DFT results

r2SCAN predicts that Ge7Ta10 (space group P-31m, trigonal) (remark: metallic, and in good metals electrons carry most of the heat) has a Pugh's ductility index (B/G) of 2.07, a longitudinal wave velocity of 4.95 km s⁻¹, a transverse sound velocity of 2.68 km s⁻¹, an average elastic wave velocity vm of 2.99 km s⁻¹, a characteristic Debye temperature Θ of 350 K and a minimum phonon thermal conductivity of 0.89 W m-1 K-1.